Simulation summary

CuRuBr6 (C2/m); r2SCAN+D3(BJ); unit-cell volume 434.1 Å³; number of atoms in the cell 16; volume per atom 27.13 Å³
tetragonal PbSi2O6 (#136); r2SCAN+rVV10; cell volume 171.9 Å³; number of formula units Z 2
LiMgAs (F-43m); PET-OMat-S (machine-learned potential); unit-cell volume (Z = 4) 239.1 Å³; volume per atom 19.92 Å³
tetragonal Mn2SbTe (#122); DFT (r2SCAN); cell volume 494.7 Å³; number of formula units Z 4; volume per atom 30.92 Å³
CaCd2P2 (P-3m1); DFT (r2SCAN); cell volume 111.9 Å³; number of formula units Z 1
hexagonal Zr3CN2 (#189); PET-OMAD-S (machine-learned potential); cell volume V (6 atoms) 74.40 Å³
monoclinic barium silver bismuth selenide (BaAgBiSe3) (#11); hybrid DFT (HSE06); conventional cell volume 350.7 Å³; number of atoms in the cell 12
Pd2PtAl3 (P4/mmm); DFT (r2SCAN); unit cell volume (6 atoms) 85.66 Å³
orthorhombic cobalt aluminum boride (Co3Al2B2) (#65); DFT (PBEsol); unit cell volume 133.7 Å³; number of atoms in the cell 14
cubic palladium monosilicide (#198); SevenNet-0 (machine-learned potential); unit cell volume 115.5 Å³; number of atoms in the cell 8
Ca2PbSnTe4 (P4/mmm); DFT (r2SCAN); volume of the unit cell (8 atoms) 265.7 Å³; volume per atom 33.21 Å³
monoclinic AgNCO (#11); vdW-DF; unit cell volume (8 atoms) 137.7 Å³
orthorhombic nickel cobalt silicide (NiCoSi) (#62); DFT (PBEsol); unit cell volume 125.1 Å³; number of formula units Z 4; volume per atom 10.43 Å³
trigonal sulphur (#152); DFT (LDA) (remark: doubtful: it relaxed to a cell whose proportions differ from the given one's by over 8%); unit-cell volume 62.20 Å³; number of atoms in the cell 3
cubic ruthenium monosilicide (#216); r2SCAN+rVV10; cell volume 146.2 Å³; number of formula units Z 4; volume per atom 18.28 Å³
cubic tin carbide (#225); DFT (LDA); conventional cell volume (Z = 4) 103.6 Å³